Simulation summary

Na3YIn2O6 (C2/m), temperature: 300, carriers: electrons, doping: 19 | r²SCAN | electron drift mobility along the second-best axis at T = 300 K from AMSET: 118 cm² V⁻¹ s⁻¹ | fraction of electron scattering due to polar phonons in the pure crystal at 300 K: 99 % | electron mobility at n = 10¹⁹ cm⁻³ and 300 K (AMSET): 96 cm² V⁻¹ s⁻¹ | electron conductivity σn at 300 K (10¹⁹ electrons/cm³, AMSET): 154 S/cm | peak dimensionless figure of merit for electron carriers at 300 K with an assumed phonon thermal conductivity κph: 0.09 | deformation potential constant E1 for electrons: 3.6 eV
cinnabar HgTe (P3₁21), temperature: 300, carriers: electrons, doping: 19 | r²SCAN | electron drift mobility along the second-best axis at T = 300 K from AMSET: 64 cm² V⁻¹ s⁻¹ | fraction of electron scattering due to polar phonons in the pure crystal at 300 K: 97 % | electron mobility at n = 10¹⁹ cm⁻³ and 300 K (AMSET): 243 cm² V⁻¹ s⁻¹ | electron conductivity σn at 300 K (10¹⁹ electrons/cm³, AMSET): 389 S/cm | deformation potential constant E1 for electrons: 0.8 eV | AMSET input high-frequency relative permittivity: 14.6
InGaO₃ (R3m), temperature: 300, carriers: electrons, doping: 19 | r²SCAN | electron drift mobility along the second-best axis at T = 300 K from AMSET: 357 cm² V⁻¹ s⁻¹ | fraction of electron scattering due to polar phonons in the pure crystal at 300 K: 96 % | electron mobility at n = 10¹⁹ cm⁻³ and 300 K (AMSET): 205 cm² V⁻¹ s⁻¹ | electron conductivity σn at 300 K (10¹⁹ electrons/cm³, AMSET): 328 S/cm | peak dimensionless figure of merit for electron carriers at 300 K with an assumed phonon thermal conductivity κph: 0.10 | deformation potential constant E1 for electrons: 6.8 eV